- ZnIn2Se4 (zinc indium selenide) [No. 82]: PBE+D4 volume of the unit cell (Z = 2) 376.0 Å³
- TaOICl [No. 12]: r2SCAN+rVV10 volume of the unit cell 382.6 Å³, number of atoms in the cell 16, volume per atom 23.91 Å³
- V2CCl2 [No. 164]: DFT-r2SCAN volume of the unit cell 75.85 Å³, number of atoms in the cell 5
- LaO2 [C2/m]: optB88-vdW volume of the unit cell 188.6 Å³, number of formula units Z 4
- AlBiSe3 [No. 160]: r2SCAN+D3(BJ) volume of the unit cell (hexagonal axes) 372.7 Å³, number of formula units Z 3
- rock-salt PbSe [Fm-3m]: DFT-r2SCAN volume of the unit cell (Z = 4) 235.7 Å³
- Al3NP2 [No. 186]: r2SCAN+D4 volume of the unit cell 199.9 Å³, number of formula units Z 2, volume per atom 16.66 Å³
- MoFeCsO5 [No. 4]: DFT-HSE06 volume of the unit cell (Z = 2) 368.0 Å³, volume per atom 23.00 Å³